Simulation summary

[r²SCAN+D3(BJ)-ATM] Nb8Cd in I4/mmm: unit-cell volume (Z = 2) = 325.9 Å³, volume per atom = 18.11 Å³
[MACE-MPA-0+D3(BJ) (machine-learned potential)] ZnIn2GeO6 in P-3m1: unit cell volume (10 atoms) = 131.5 Å³
[r2SCAN] Ga2S2Se in Cc: volume of the conventional unit cell (20 atoms) = 466.1 Å³
[PBEsol] Hg2Mg3S4Se in R3m: unit cell volume (hexagonal axes) = 731.6 Å³, number of formula units Z = 3
[PBEsol] WC-type MoN: cell volume = 19.76 Å³, number of atoms in the cell = 2
[rVV10] C19H14F6N2 in P-1 (remark: doubtful: the cell isn't fully relaxed): unit cell volume = 817.2 Å³, number of formula units Z = 2
[r²SCAN+rVV10] Ag4Br5F2 in C2/m: cell volume V = 508.2 Å³, number of formula units Z = 2, volume per atom = 23.10 Å³
[r2SCAN] Sr2IrRhZn4 in Amm2: unit cell volume (Z = 2) = 340.8 Å³
[PET-OMat-S (machine-learned potential)] FeSi2 in Fm-3m: cell volume V (12 atoms) = 157.6 Å³, volume per atom = 13.13 Å³
[r2SCAN] Ti3NbC2 in R-3m: unit cell volume (hexagonal axes, 36 atoms) = 483.8 Å³
[PBE+U] Ta2NiS5 in Cmcm: volume of the conventional unit cell (Z = 4) = 732.8 Å³
[EAM (force field)] W3Ag in Immm (remark: doubtful: it relaxed to a cell whose proportions differ from the given one's by over 8%): cell volume = 132.9 Å³, number of formula units Z = 2
[r2SCAN] MgPoO3 in Pnma: volume of the conventional unit cell (20 atoms) = 241.2 Å³
[r²SCAN+rVV10] LaGaTe3 in P4/mmm: cell volume V = 149.0 Å³, number of formula units Z = 1, volume per atom = 29.80 Å³
[r2SCAN] In2Ga2AlN5 in I-4m2: unit cell volume = 254.3 Å³, number of formula units Z = 2, volume per atom = 12.72 Å³
[r2SCAN] B2 RuAl: unit cell volume = 26.70 Å³, number of formula units Z = 1
[PBEsol] LaRu2GeP in I4mm: cell volume V = 173.9 Å³, number of formula units Z = 2
[PET-OMat-S (machine-learned potential)] Nb2Ni in I4/mcm: volume of the unit cell = 189.4 Å³, number of atoms in the cell = 12
[PBEsol+D3(BJ)] RbMgAuTe2 in I-4m2: unit cell volume (10 atoms) = 283.1 Å³, volume per atom = 28.31 Å³
[AM05] Nb2MoAu in P4/mmm: unit cell volume = 67.00 Å³, number of formula units Z = 1
[PET-OMAD-S (machine-learned potential)] Nb2Se3 in P2_1/m: volume of the conventional unit cell = 196.5 Å³, number of atoms in the cell = 10
[r2SCAN] Y2Zn7Ga in P-4m2: volume of the conventional unit cell = 177.1 Å³, number of atoms in the cell = 10
[MACE-MPA-0 (machine-learned potential)] FeCo5 in Cm: conventional cell volume = 133.2 Å³, number of formula units Z = 2, volume per atom = 11.10 Å³
[HSE06] TiCuGeSi in P4/nmm: unit cell volume (Z = 2) = 114.1 Å³, volume per atom = 14.26 Å³
[Stillinger-Weber (force field)] Hg4Se3S in P-43m: volume of the conventional unit cell = 218.8 Å³, number of atoms in the cell = 8
[r2SCAN] La4PdO8 in Cmmm: unit cell volume = 372.8 Å³, number of formula units Z = 2, volume per atom = 14.34 Å³
[LDA] Co3NiMn4 in Im-3m: volume of the unit cell (16 atoms) = 173.1 Å³
[LDA] InGa3BBi5 in R3m: conventional cell volume (hexagonal axes, 30 atoms) = 886.6 Å³
[PBEsol] α-quartz GeO2: unit cell volume = 122.8 Å³, number of atoms in the cell = 9
[r2SCAN] Ag6Cd3Sb4Se9S3 in R3: unit-cell volume (hexagonal axes) = 2085 Å³, number of formula units Z = 3, volume per atom = 27.80 Å³
[r²SCAN+U] Na5Fe3As2O10 in P1: unit-cell volume = 440.8 Å³, number of formula units Z = 2
[HSE06] Hg2ZnTe3 in I-4m2: unit cell volume (Z = 2) = 397.5 Å³